DFT results

compound, space group, system, method, remark, result, experiment
spinel CdSc₂Se₄, -, temperature: 300 K, r2SCAN+rVV10, -, κph 4.9 W m-1 K-1; κL (isotopically pure) 5.0 W m-1 K-1; lattice thermal conductivity κL for 100 nm grains 2.6 W m-1 K-1; phonon thermal diffusivity 3.2 mm²/s; constant-volume volumetric heat capacity ρc_v 1.55 MJ/(m³ K); heat-capacity-weighted mean anharmonic linewidth relative to frequency (%) 1.6, -
MnFeGe, P-3m1, temperature: 300 K, DFT (r2SCAN), "metallic, and in good metals electrons carry most of the heat; the lattice part leaves out scattering by electrons, so may be too high", lattice thermal conductivity along the a axis 4.2 W m-1 K-1; LTC along the b-axis 4.2 W m-1 K-1; phonon thermal conductivity parallel to c 2.7 W m-1 K-1, -
Ba₄Mn₃ScO₁₂, R-3m, temperature: 300 K, r2SCAN+U, -, κph 4.1 W m-1 K-1; κL (isotopically pure) 4.1 W m-1 K-1; lattice thermal conductivity κL for 100 nm grains 2.9 W m-1 K-1; phonon thermal diffusivity 1.6 mm²/s; constant-volume volumetric heat capacity ρc_v 2.51 MJ/(m³ K); heat-capacity-weighted mean anharmonic linewidth relative to frequency (%) 1.7, -
demicheleite-(I) (BiSI), Pnma, at 300 K, r2SCAN+rVV10, -, κph 1.2 W m-1 K-1; κL (isotopically pure) 1.2 W m-1 K-1; lattice thermal conductivity κL for 100 nm grains 1.0 W m-1 K-1; phonon thermal diffusivity 0.97 mm²/s; constant-volume volumetric heat capacity ρc_v 1.28 MJ/(m³ K); heat-capacity-weighted mean anharmonic linewidth relative to frequency (%) 2.0, -
L-antimony(III) oxyfluoride, -, temperature: 300 K, r2SCAN+rVV10, -, lattice thermal conductivity along the a axis 1.1 W m-1 K-1; LTC along the b-axis 6.8 W m-1 K-1; phonon thermal conductivity parallel to c 1.0 W m-1 K-1, -
LaGa₃(BO₃)₄, R32, temperature: 600 K, DFT (r2SCAN), -, κph 2.7 W m-1 K-1; κL (isotopically pure) 2.8 W m-1 K-1; lattice thermal conductivity κL for 100 nm grains 2.5 W m-1 K-1; phonon thermal diffusivity 0.78 mm²/s; constant-volume volumetric heat capacity ρc_v 3.53 MJ/(m³ K); heat-capacity-weighted mean anharmonic linewidth relative to frequency (%) 3.8, -
Na₄BiPu₃S₈, R-3m, temperature: 300 K, DFT (r2SCAN), -, lattice thermal conductivity along the a axis 2.6 W m-1 K-1; LTC along the b-axis 2.6 W m-1 K-1; phonon thermal conductivity parallel to c 1.5 W m-1 K-1, -
SbF5, C2/c, at 300 K, r2SCAN+rVV10, -, phonon thermal conductivity parallel to c 3.3 W m-1 K-1, -
SmMg₂H₇, P4₁2₁2, temperature: 300 K, DFT (r2SCAN), -, lattice thermal conductivity along the a axis 2.0 W m-1 K-1; LTC along the b-axis 2.0 W m-1 K-1; phonon thermal conductivity parallel to c 2.3 W m-1 K-1, -
Bi2Te3, R3m, at 300 K, r2SCAN+rVV10, -, lattice thermal conductivity along the a axis 2.2 W m-1 K-1; LTC along the b-axis 2.2 W m-1 K-1; phonon thermal conductivity parallel to c 0.69 W m-1 K-1, "Bi2Te3 (R-3m): thermal conductivity 2 W/(m K) (single crystal, 2.3e+19 carriers per cm³, in the basal plane, 300 K, n-type), thermal conductivity 0.007 W/(cm K) (along c, 298 K)"
La₄N₂Te₃, Pnma, temperature: 300 K, r2SCAN+rVV10, -, κph 1.4 W m-1 K-1; κL (isotopically pure) 1.5 W m-1 K-1; lattice thermal conductivity κL for 100 nm grains 1.1 W m-1 K-1; phonon thermal diffusivity 1.1 mm²/s; constant-volume volumetric heat capacity ρc_v 1.34 MJ/(m³ K); heat-capacity-weighted mean anharmonic linewidth relative to frequency (%) 1.7, -
HfGeTe₄, Cmc2₁, temperature: 600 K, r2SCAN+rVV10, -, κph 1.6 W m-1 K-1; κL (isotopically pure) 1.6 W m-1 K-1; lattice thermal conductivity κL for 100 nm grains 1.2 W m-1 K-1; phonon thermal diffusivity 1.2 mm²/s; constant-volume volumetric heat capacity ρc_v 1.39 MJ/(m³ K); heat-capacity-weighted mean anharmonic linewidth relative to frequency (%) 2.9, -
pyroxene NaGe₂VO₆, -, temperature: 300 K, r2SCAN+U, -, κph 4.6 W m-1 K-1; κL (isotopically pure) 4.6 W m-1 K-1; lattice thermal conductivity κL for 100 nm grains 3.6 W m-1 K-1; phonon thermal diffusivity 1.7 mm²/s; constant-volume volumetric heat capacity ρc_v 2.64 MJ/(m³ K); heat-capacity-weighted mean anharmonic linewidth relative to frequency (%) 2.2, -
Sr₄SbAsO, I4mm, temperature: 600 K, r2SCAN+rVV10, -, lattice thermal conductivity along the a axis 1.1 W m-1 K-1; LTC along the b-axis 1.1 W m-1 K-1; phonon thermal conductivity parallel to c 0.84 W m-1 K-1, -
1:2 ordered perovskite barium magnesium niobate, -, temperature: 600 K, DFT (r2SCAN), -, κph 2.8 W m-1 K-1; κL (isotopically pure) 2.8 W m-1 K-1; lattice thermal conductivity κL for 100 nm grains 2.4 W m-1 K-1; phonon thermal diffusivity 0.99 mm²/s; constant-volume volumetric heat capacity ρc_v 2.84 MJ/(m³ K); heat-capacity-weighted mean anharmonic linewidth relative to frequency (%) 4.8, -
Y2Si3O3N4, P-421m, at 600 K, DFT (r2SCAN), -, κph 2.6 W m-1 K-1; κL (isotopically pure) 2.6 W m-1 K-1; lattice thermal conductivity κL for 100 nm grains 2.3 W m-1 K-1; phonon thermal diffusivity 0.86 mm²/s; constant-volume volumetric heat capacity ρc_v 3.05 MJ/(m³ K); heat-capacity-weighted mean anharmonic linewidth relative to frequency (%) 4.7, -
CsNiCl3, P63/mmc, at 300 K, r2SCAN+U+rVV10, -, κph 1.9 W m-1 K-1; κL (isotopically pure) 2.0 W m-1 K-1; lattice thermal conductivity κL for 100 nm grains 1.7 W m-1 K-1; phonon thermal diffusivity 1.3 mm²/s; constant-volume volumetric heat capacity ρc_v 1.52 MJ/(m³ K); heat-capacity-weighted mean anharmonic linewidth relative to frequency (%) 3.3, -
SrCa₂Te₃, Immm, temperature: 600 K, r2SCAN+rVV10, -, κph 3.3 W m-1 K-1; κL (isotopically pure) 3.3 W m-1 K-1; lattice thermal conductivity κL for 100 nm grains 2.3 W m-1 K-1; phonon thermal diffusivity 2.7 mm²/s; constant-volume volumetric heat capacity ρc_v 1.22 MJ/(m³ K); heat-capacity-weighted mean anharmonic linewidth relative to frequency (%) 3.5, -
BaMg₃TiN₄, Cm, temperature: 300 K, DFT (r2SCAN), -, lattice thermal conductivity along the a axis 6.8 W m-1 K-1; LTC along the b-axis 12 W m-1 K-1; phonon thermal conductivity parallel to c 6.8 W m-1 K-1, -
BaGdCl₅, C2/c, temperature: 300 K, r2SCAN+rVV10, -, κph 0.90 W m-1 K-1; κL (isotopically pure) 0.91 W m-1 K-1; lattice thermal conductivity κL for 100 nm grains 0.81 W m-1 K-1; phonon thermal diffusivity 0.59 mm²/s; constant-volume volumetric heat capacity ρc_v 1.54 MJ/(m³ K); heat-capacity-weighted mean anharmonic linewidth relative to frequency (%) 5.1, -
Mn2V3O8, C2/m, at 600 K, r2SCAN+U, -, lattice thermal conductivity along the a axis 2.7 W m-1 K-1; LTC along the b-axis 2.8 W m-1 K-1; phonon thermal conductivity parallel to c 3.8 W m-1 K-1, -
GdBi₂O₄Br, P4/mmm, temperature: 300 K, DFT (r2SCAN), -, lattice thermal conductivity along the a axis 9.2 W m-1 K-1; LTC along the b-axis 9.2 W m-1 K-1; phonon thermal conductivity parallel to c 1.3 W m-1 K-1, -
Ba₃Ge₆O₁₂N₂, P-3, temperature: 300 K, DFT (r2SCAN), -, κph 1.8 W m-1 K-1; κL (isotopically pure) 1.8 W m-1 K-1; lattice thermal conductivity κL for 100 nm grains 1.5 W m-1 K-1; phonon thermal diffusivity 0.86 mm²/s; constant-volume volumetric heat capacity ρc_v 2.05 MJ/(m³ K); heat-capacity-weighted mean anharmonic linewidth relative to frequency (%) 2.6, -
Sr4TeSe3, P2/c, at 300 K, r2SCAN+rVV10, -, lattice thermal conductivity along the a axis 6.3 W m-1 K-1; LTC along the b-axis 5.8 W m-1 K-1; phonon thermal conductivity parallel to c 6.4 W m-1 K-1, -
GdTa₃O₉, C2/m, temperature: 600 K, DFT (r2SCAN), -, κph 2.8 W m-1 K-1; κL (isotopically pure) 2.8 W m-1 K-1; lattice thermal conductivity κL for 100 nm grains 2.5 W m-1 K-1; phonon thermal diffusivity 0.87 mm²/s; constant-volume volumetric heat capacity ρc_v 3.25 MJ/(m³ K); heat-capacity-weighted mean anharmonic linewidth relative to frequency (%) 5.7, -
ordered TiGe₀.₂₅Si₁.₇₅, I2₁2₁2₁, temperature: 600 K, DFT (r2SCAN), "metallic, and in good metals electrons carry most of the heat; by r2SCAN, their part is 52 W/(m K) at 300 K; the lattice part leaves out scattering by electrons, so may be too high", κph 5.8 W m-1 K-1; κL (isotopically pure) 5.9 W m-1 K-1; lattice thermal conductivity κL for 100 nm grains 3.9 W m-1 K-1; phonon thermal diffusivity 2.1 mm²/s; constant-volume volumetric heat capacity ρc_v 2.81 MJ/(m³ K); heat-capacity-weighted mean anharmonic linewidth relative to frequency (%) 1.1, -
Zn₃Al₂S₆, R3, temperature: 600 K, DFT (r2SCAN), -, lattice thermal conductivity along the a axis 5.2 W m-1 K-1; LTC along the b-axis 5.2 W m-1 K-1; phonon thermal conductivity parallel to c 4.8 W m-1 K-1, -
α-V2O5, Pmmn, at 600 K, r2SCAN+rVV10, -, lattice thermal conductivity along the a axis 5.4 W m-1 K-1; LTC along the b-axis 3.4 W m-1 K-1; phonon thermal conductivity parallel to c 2.1 W m-1 K-1, -
Sr₃CoInO₆, R-3c, temperature: 600 K, r2SCAN+U, -, lattice thermal conductivity along the a axis 2.9 W m-1 K-1; LTC along the b-axis 2.9 W m-1 K-1; phonon thermal conductivity parallel to c 4.7 W m-1 K-1, -
MgAlON, Pca21, at 300 K, DFT (r2SCAN), -, lattice thermal conductivity along the a axis 72 W m-1 K-1; LTC along the b-axis 58 W m-1 K-1; phonon thermal conductivity parallel to c 77 W m-1 K-1, -
CuAlSeS, I2₁2₁2₁, temperature: 600 K, DFT (r2SCAN), -, κph 2.3 W m-1 K-1; κL (isotopically pure) 2.3 W m-1 K-1; lattice thermal conductivity κL for 100 nm grains 1.4 W m-1 K-1; phonon thermal diffusivity 1.2 mm²/s; constant-volume volumetric heat capacity ρc_v 2.02 MJ/(m³ K); heat-capacity-weighted mean anharmonic linewidth relative to frequency (%) 6.4, -
KHo₂CuSe₄, Cmcm, temperature: 600 K, r2SCAN+rVV10, -, lattice thermal conductivity along the a axis 1.6 W m-1 K-1; LTC along the b-axis 0.82 W m-1 K-1; phonon thermal conductivity parallel to c 0.91 W m-1 K-1, -